Calculated properties

* SnGe3Se4 (#6): r2SCAN+rVV10 conventional cell volume (8 atoms) 196.1 Å³, volume per atom 24.51 Å³